First-principles data

crystal & symmetry & theory & volume [Å³/atom] \\
\hline
Hf$_6$PtZn$_5$ & Immm & r²SCAN & 17.8 \\